DFT results

When HfNa2TeO6 in P21/c is calculated with derived from HSE06, and from the study of self-trapping (r2SCAN, with the carrier's self-interaction removed), with any spin-orbit correction, the computed energy gap, corrected for any spin-orbit coupling, minus the depth of the self-trapped electron state below the CBM is 2.73 eV.